Simulation summary

r²SCAN run on trigonal lead germanate [P3, no. 143] finished: compression modulus = 35 GPa; vs measured: bulk modulus 39.51 GPa (trigonal, single crystal, 298 K, Hill average of single-crystal constants, adiabatic, ultrasonic pulse)